According to r2SCAN + SOC, p-type transport in triclinic Na2B2O4(OH)4·6H2O (space group P-1) (remark: The holes are so heavy that they may hop rather than move in bands, which the calculation assumes) has a maximum PF/τ at room temperature of 3.5 ×10¹⁰ W/(m K² s), a maximum PF/τ at 600 K of 2.3 ×10¹⁰ W/(m K² s) and a maximum PF/τ at 900 K of 1.8 ×10¹⁰ W/(m K² s).